[r2SCAN] Li4BiSc3S8 (space group R-3m): volume of the unit cell (hexagonal axes, 48 atoms) = 907.7 Å³
[PBEsol] In7AlSb8 (space group Amm2): volume of the unit cell = 1086 Å³, number of formula units Z = 2, volume per atom = 33.92 Å³
[RPBE] Ca4PrO(BO3)3 (space group Cm): volume of the unit cell = 491.0 Å³, number of atoms in the cell = 36, volume per atom = 13.64 Å³
[PBEsol] MgLaPt2P2 (space group P-3m1): volume of the unit cell (6 atoms) = 110.2 Å³, volume per atom = 18.36 Å³